[PBEsol+DMFT] TiMoAs (space group #189): γel = 2.460 mJ/(mol K²)
[PBEsol+DMFT] vanadium disulfide (VS2) (space group #160), under 0.5 GPa pressure: γel = 11.139 mJ/(mol K²)
[PBEsol+DMFT] NiSe (space group P-3m1): γel = 5.550 mJ/(mol K²)
[PBEsol+DMFT] (110)-oriented WRu2Al surface (space group #123), d_slab = 4.2 Å: γel = 5.716 mJ/(mol K²)
[PBEsol+DMFT] Cu3AlNi2 (space group #156): γel = 14.214 mJ/(mol K²)
[PBEsol+DMFT] LaNb2Al4 (space group I4/mmm), (100) surface, 3.5 Å film: γel = 26.187 mJ/(mol K²)
[PBEsol+DMFT] Ni2In3 (space group #164), ε_[11-20] = +1.6%, uniaxial: γel = 5.225 mJ/(mol K²)
[PBEsol+DMFT] Ti4Al5 (space group #139): γel = 22.365 mJ/(mol K²)
[PBEsol+DMFT] Pd3TeS3Se2 (space group #8): γel = 9.558 mJ/(mol K²)
[PBEsol+DMFT] (010)-oriented CoCu2Al4 surface (space group #8), d_slab = 4.1 Å: γel = 35.259 mJ/(mol K²)
[PBEsol+DMFT] Fe3NiB2 (space group #42): γel = 96.36 mJ/(mol K²)
[PBEsol+DMFT] TiBi (space group #198), fixed ZrBi cell: γel = 5.262 mJ/(mol K²)